Crystal	Symmetry	Theory	Result
Hf2TiO6	P42/mnm	r²SCAN	band edge's slope at 300 K (conduction edge at a fixed lattice) -0.10 meV/K; band edge's zero point shift (conduction edge at a fixed lattice) -341 meV; band edge's shift at 300 K (conduction edge at a fixed lattice) -348 meV
ScPbKBr6	P-31c, No. 163	r2SCAN+rVV10	hole mass (in the ab plane) 4.1 m_e; hole mass (along c) 6.8 m_e